Computed values

Task: estimate the r²SCAN+U+rVV10 result for Cs3Cu2MnCl9 (P-3m1).
Answer: energy above hull 25 meV/atom, states at Fermi level 0.17 per eV per atom, unenhanced Sommerfeld coefficient 6.1 mJ/(mol K²) and density 4.10 g/cm³

Task: estimate the r2SCAN result for ScZr2 (C2/m).
Answer: energy above hull 17 meV/atom, cohesive energy 5.13 eV/atom, states at Fermi level 0.87 per eV per atom, unenhanced Sommerfeld coefficient 6.18 mJ/(mol K²) and density 5.30 g/cm³

Q: What does r2SCAN give for La3Cu9In2 (Immm)?
A: The energy above hull is 71 meV/atom, the cohesive energy is 3.88 eV/atom, the states at Fermi level is 0.55 per eV per atom, the unenhanced Sommerfeld coefficient is 18.2 mJ/(mol K²) and the density is 7.88 g/cm³.

Task: estimate the r2SCAN result for GdAgTl (P-6m2).
Answer: energy above hull 0.0 meV/atom, cohesive energy 3.34 eV/atom, states at Fermi level 0.54 per eV per atom, unenhanced Sommerfeld coefficient 3.84 mJ/(mol K²), density 10.76 g/cm³ and formation energy with spin-orbit coupling -0.384 eV/atom